Calculated properties

| crystal | symmetry | case | method | remark | result |
|---|---|---|---|---|---|
| Ga3ScS6 | P3_1 | (01-11) face | r²SCAN | - | surface energy 0.47 J/m² |
| NaH4PO8S | P2_1 | - | r2SCAN+rVV10 | - | rms displacement at 298 K (P, a) 0.112 Å; rms displacement at 298 K (P, b) 0.114 Å; rms displacement at 298 K (P, c) 0.124 Å; rms displacement at 298 K (S, a) 0.096 Å; rms displacement at 298 K (S, b) 0.112 Å; rms displacement at 298 K (S, c) 0.129 Å |
| NiAgSn2 | P-3m1 | (10-10) surface, no spin | r²SCAN | - | surface energy 0.96 J/m² |
| AcFrO2 | P6_3/mmc | - | r²SCAN | - | quadrupole coupling size (O) 0.609 MHz; highest NQR line (O) 0.183 MHz |
| HfCaCl6 | P-31c | - | r2SCAN+rVV10 | - | bulk modulus 14 GPa |
| AuSn4(110)/ZnSe(110) interface | - | - | r2SCAN+rVV10 | this method failed a lab check: work of separation | work of separation 0.44 J/m² |
| Mn3Nb3C | Fd-3m | double counting: fixed, bands: pbesol, kelvin: 600 | PBEsol+DMFT at 600 K with a fixed double counting, paramagnetic | - | paramagnet's gap by DMFT 0.0 eV; mass enhancement by DMFT 1.68; electronic heat capacity coefficient γ by DMFT, per formula unit 44.1 mJ/(mol K²); paramagnet's largest lasting local moment along one axis by DMFT 0.83 μB; largest instantaneous local moment along one axis by DMFT 2.20 μB |
| MgAg2GeO4 | I-4 | Cu_i | the study of a defect (r2SCAN, against HSE06's band edges) | - | defect's formation energy in mid-gap, under the growth that favours it 1.60 eV; interstitial's formation energy in mid-gap, from its element 0.29 eV |